## Cu2AlBS4 (I-4, No. 82), Gd_Cu defect, Wyckoff 2c, x = 0, y = 0.5, z = 0.25
HSE results
remark: 4f levels left out
ε(1+/2+) − Ev: 1.54 eV
Ec − ε(1+/2+): 1.46 eV
ε(0/1+) − Ev: 2.27 eV
Ec − ε(0/1+): 0.74 eV
ε(1-/0) − Ev: 2.76 eV
Ec − ε(1-/0): 0.25 eV

## Zn2TeSe (P3m1), Al on Zn's site, site 1b at 1/3 2/3 0.47
HSE results
ε(0/1+) − Ev: 1.48 eV
Ec − ε(0/1+): 0.02 eV

## orpiment (As2S3) (P21/c, No. 14), Cl_S defect, site multiplicity 4, Wyckoff letter e, coordinates 0.06 0.71 0.12
HSE results
ε(0/1+) − Ev: 1.47 eV
Ec − ε(0/1+): 1.26 eV
ε(1-/0) − Ev: 2.28 eV
Ec − ε(1-/0): 0.44 eV

## ZnInGaO4 (R3m), Na on Zn's site
r2SCAN with HSE06 band edges results
remark: further charges may be stable
ε(1-/0) − Ev: 0.87 eV
Ec − ε(1-/0): 2.14 eV

## BiScS3 (P21/m), Fe on Sc's site
r2SCAN+rVV10 with HSE06 band edges results
ε(0/1+) − Ev: 0.12 eV
Ec − ε(0/1+): 1.70 eV
ε(1-/0) − Ev: 0.91 eV
Ec − ε(1-/0): 0.90 eV

## CuScHfSe4 (Imma, No. 74), v_Cu defect
HSE results
ε(1-/0) − Ev: 0.00 eV
Ec − ε(1-/0): 0.59 eV

## Li3AlF6 (Pna21), interstitial Al
HSE results
ε(1+/3+) − Ev: 7.10 eV
Ec − ε(1+/3+): 3.59 eV
ε(0/1+) − Ev: 8.46 eV
Ec − ε(0/1+): 2.23 eV

## Sn(IO3)4 (P-1), interstitial Li
r2SCAN+rVV10 with HSE06 band edges results
remark: further charges may be stable
ε(0/1+) − Ev: 3.04 eV
Ec − ε(0/1+): 1.17 eV

## Ca5Ge3O11 (P-1, No. 2), v_O defect, on the 2i (0.29, 0.99, 0.1) site
HSE results
remark: further charges may be stable
ε(0/2+) − Ev: 3.02 eV
Ec − ε(0/2+): 2.17 eV

## BaAl4S7 (Pmn21, No. 31), v_Al defect, on the 4b lattice site at 0.25, 0.18, 0.42
r2SCAN with HSE06 band edges results
ε(3-/1-) − Ev: 2.12 eV
Ec − ε(3-/1-): 2.04 eV

## 4H-AlN (P63mc), N on Al's site, site 2a at 0 0 0
HSE results
remark: further charges may be stable
ε(2-/1-) − Ev: 3.93 eV
Ec − ε(2-/1-): 1.38 eV

## GeSiS3 (P21/c), S vacancy, site 4e at 0.51 0.74 0.8
HSE results
remark: further charges may be stable
ε(0/2+) − Ev: 1.23 eV
Ec − ε(0/2+): 1.67 eV
ε(2-/0) − Ev: 2.25 eV
Ec − ε(2-/0): 0.65 eV

## A-type La2O3, Y_La-O_i pair
r²SCAN results
ε(0/2+) − Ev: 0.25 eV
ε(2-/0) − Ev: 1.47 eV

## Zn3Te2Se (Cc), interstitial H
r2SCAN+rVV10 with HSE06 band edges results
ε(1-/1+) − Ev: 1.04 eV
Ec − ε(1-/1+): 1.18 eV

## double perovskite Ba2TmNbO6, v_Nb defect
HSE results
remark: 4f levels left out
ε(1-/3+) − Ev: 1.62 eV
Ec − ε(1-/3+): 2.88 eV
ε(5-/1-) − Ev: 2.07 eV
Ec − ε(5-/1-): 2.42 eV

## In4Se3 (Pnnm, No. 58), As_Se defect, 4g (0.35, 0.1, 0)
DD-RSH-CAM results
ε(1-/0) − Ev: 0.00 eV
Ec − ε(1-/0): 0.59 eV